According to DFT-r2SCAN, Ti2N (Cmcm) has a density of 4.79 g/cm³, an energy above competing phases of 159 meV/atom, a cohesive energy of 6.02 eV/atom and a states at Fermi level of 0.39 per eV per atom. As measured, Ti2N (P42/mnm) has a density of 4.913 g/cm³ (X-ray density).

At the DFT-r2SCAN level, La7Rh3 (P63mc) shows a mean on site force constant (La) of 54 N/m and a mean on site force constant (Rh) of 35 N/m.

At the r2SCAN+rVV10 level, C19H14N4OS (P-1) shows an energy of formation of 0.0 eV/atom.

At the r2SCAN+rVV10 level, Ti$_{8}$Cr (I4/mmm) shows an energy of formation of 0.1 eV/atom.